Computed values

- non-crystalline Si-La-Sc-O-N (cation ratio Si:La:Sc = 40:33:27, N/(N+O) = 0.22): r²SCAN (remark: a learned potential made the glass) formation energy -2.976 eV/atom